DFT (r2SCAN) predicts that Sr₂Mg₃In₄Al (space group P4̄m2, no. 115) has a plasma frequency of 4.41 eV, an RMS Fermi velocity of 7.56 ×10⁵ m/s, a resistivity–mean free path product (ρλ) of 21.1 ×10⁻¹⁶ Ω m², a lowest Drude plasma frequency of 2.27 eV, a largest principal value of ωp of 5.15 eV and a ρλ along the most favorable axis of 16.3 ×10⁻¹⁶ Ω m².
r2SCAN with HSE06 band edges predicts that N vacancy in MgMoN2 (space group P63/mmc) has an E_ZPL (hole capture, initial charge -1) of 0.66 eV, a Franck–Condon shift for hole capture at charge -1 of 0.17 eV, an average phonon energy for hole capture in charge state -1 of 59 meV, a S (Huang–Rhys, lower bound) for h⁺ capture at q = -1 of 2.8, a classical hole capture barrier (q = -1) of 0.36 eV and an emission maximum assuming radiative hole capture by a center of charge -1 of 0.50 eV.
DFT (r2SCAN) predicts that AgBiOSe (space group P4/nmm, no. 129) has a maximum phonon wavenumber of 484 cm^-1, a highest long-wavelength LO phonon frequency ωLO of 484 cm^-1, a mean phonon frequency of 156 cm^-1, a TD derived from the average phonon frequency of 299 K, a largest gap in the phonon spectrum of 52 cm^-1 and a ZPE of 29.0 meV per atom.
DFT (PBEsol) gives MoCuAl₄ (space group I4/mmm, no. 139) (with the lattice vectors of TiCuAl₄) a density of electronic states g(E) within roughly 0.2 eV on either side of the Fermi level of 0.160 states/eV per atom, a Drude plasma energy ħω_p averaged over directions of 4.143 eV, a ħω_p,ab of 3.921 eV, a c-axis Drude plasma frequency of 4.555 eV, a direction-averaged ρλ of 25.01 10⁻¹⁶ Ω m² and a product of resistivity and electron mean free path in the ab plane of 30.39 10⁻¹⁶ Ω m².
r2SCAN+rVV10 gives AuAsSe (space group Pca2₁, no. 29) (T = 600 K) a frequency at 50% cumulative lattice thermal conductivity for 100 nm grains of 43 cm^-1 and a frequency at 90% cumulative lattice thermal conductivity for 100 nm grains of 87 cm^-1.
r2SCAN+SOC gives a CaPt₂In(101̄0) slab (space group P6₃/mmc, no. 194) (7.9 Å slab) a calculated E_gap of 0.00 eV.
DFT (r2SCAN) gives YHf₂Rh₃ (space group P4/mmm, no. 123) a formation energy of -0.91 eV atom⁻¹.
r2SCAN+U predicts that Ba₂Sr₂La₂Cu₆O₁₃ (space group Fmm2, no. 42) has an energy above the convex hull of 27 meV per atom and a density of 6.11 g/cc.